Calculated properties

r²SCAN+rVV10 run on germanium diselenide (GeSe2) (I-42d), Pb dopant on a Ge site, substitution level 1/10 finished: substitution energy = 0.66 eV
PBEsol run on VRuCuZn (F-43m) finished: magnetic moment per atom = 0.13 μB per atom